FrYS$_2$ in R-3m by r²SCAN → K$_0$ 45 GPa
La$_2$SiBr$_2$ in C2/m by MACE-MPA-0+D3(BJ) (machine-learned potential) → K$_0$ 23 GPa